Simulation summary

Crystal & Symmetry & System & Functional & Remark & Result \\
\hline
K$_{4}$ZnAs$_{2}$ & R$\bar{3}$m & point defect As$_{Zn}$ & r²SCAN+rVV10 with HSE06 band edges & - & E$_{ZPL}$ (electron capture, initial charge +1) 1.05 eV; d$_{FC}$ (electron capture, initial charge state +1) 0.43 eV; average phonon energy for electron capture in charge state +1 22 meV; lower bound on the electron–phonon coupling strength (Huang–Rhys S) for electron capture at defect charge +1 19.0; classical barrier for nonradiative electron capture in the +1 charge state 0.23 eV; PL band maximum ħω_max for radiative capture of a CBM electron in charge state +1 0.63 eV \\
MgZnS$_{2}$ & P$\bar{4}$m2 & point defect v$_{Mg}$ & r²SCAN with HSE06 band edges & further charges may be stable & E$_{ZPL}$ (electron capture, initial charge -1) 1.83 eV; d$_{FC}$ (electron capture, initial charge state -1) 0.56 eV; average phonon energy for electron capture in charge state -1 29 meV; lower bound on the electron–phonon coupling strength (Huang–Rhys S) for electron capture at defect charge -1 19.5; classical barrier for nonradiative electron capture in the -1 charge state 0.71 eV; PL band maximum ħω_max for radiative capture of a CBM electron in charge state -1 1.26 eV \\
silver hexaselenohypodiphosphate (Ag$_{2}$PSe$_{3}$) & P2$_{1}$2$_{1}$2$_{1}$ & point defect O$_{Se}$, site at 0.24 0.2 0.79, multiplicity 4, Wyckoff letter a & r²SCAN with HSE06 band edges & - & ZPL position for hole capture by a center of charge -2 1.22 eV; Franck–Condon shift for hole capture at charge -2 0.41 eV; mean phonon energy E$_{ph}$ for capture of a hole by the -2 charge state 18 meV; Huang–Rhys factor (lower bound) for hole capture in the -2 charge state 22.9; classical activation barrier to radiationless hole capture at a centre of charge -2 0.40 eV; luminescence band maximum for radiative capture of a hole by the defect with charge -2 0.81 eV \\
zinc fluorotitanate (ZnTiF$_{6}$) & R$\bar{3}$ & point defect H$_{i}$ & r²SCAN with HSE06 band edges & - & ZPL position for hole capture by a center of charge 0 5.39 eV; Franck–Condon shift for hole capture at charge 0 0.71 eV; mean phonon energy E$_{ph}$ for capture of a hole by the 0 charge state 72 meV; Huang–Rhys factor (lower bound) for hole capture in the 0 charge state 9.9; classical activation barrier to radiationless hole capture at a centre of charge 0 7.72 eV; luminescence band maximum for radiative capture of a hole by the defect with charge 0 4.68 eV \\
silver thioaluminate (AgAlS$_{2}$) & P3m1 & point defect v$_{S}$, 1c site (2/3, 1/3, 0.26) & r²SCAN with HSE06 band edges & further charges may be stable; The perfect crystal gains by a distortion that a defect or a carrier set off in another calculation, so it is probably unstable at 0 K, and these numbers are for the undistorted form & ZPL position for hole capture by a center of charge 0 1.57 eV; Franck–Condon shift for hole capture at charge 0 0.54 eV; mean phonon energy E$_{ph}$ for capture of a hole by the 0 charge state 25 meV; Huang–Rhys factor (lower bound) for hole capture in the 0 charge state 21.9; classical activation barrier to radiationless hole capture at a centre of charge 0 0.49 eV; luminescence band maximum for radiative capture of a hole by the defect with charge 0 1.03 eV \\
Ba1 O7 Te2 Zn1 & Ama2 & $\mathrm{S_{O}}$ defect, direct coordinates 0.01 0.14 0.69, Wyckoff symbol 8c & r²SCAN with HSE06 band edges & further charges may be stable & E$_{ZPL}$ (electron capture, initial charge +2) 1.82 eV; classical barrier for nonradiative electron capture in the +2 charge state 0.01 eV \\
Rb3Tl2I5 & C2/m & Pb on Tl's site & r²SCAN+rVV10 with HSE06 band edges & - & ZPL position for hole capture by a center of charge 0 2.88 eV; Franck–Condon shift for hole capture at charge 0 0.94 eV; mean phonon energy E$_{ph}$ for capture of a hole by the 0 charge state 7 meV; Huang–Rhys factor (lower bound) for hole capture in the 0 charge state 129.8; classical activation barrier to radiationless hole capture at a centre of charge 0 1.00 eV; luminescence band maximum for radiative capture of a hole by the defect with charge 0 1.94 eV \\
Ag$_{2}$HgGeTe$_{2}$S$_{2}$ & C2 & point defect v$_{Ge}$ & r²SCAN+rVV10 with HSE06 band edges & - & ZPL position for hole capture by a center of charge +1 0.70 eV; Franck–Condon shift for hole capture at charge +1 0.51 eV; mean phonon energy E$_{ph}$ for capture of a hole by the +1 charge state 11 meV; Huang–Rhys factor (lower bound) for hole capture in the +1 charge state 44.3; classical activation barrier to radiationless hole capture at a centre of charge +1 0.02 eV \\